DFT results

formula	symmetry	system	theory	average screening contribution to the O 1s shift [eV]
GaTa₃O₉	No. 26	element: O	r²SCAN	1.47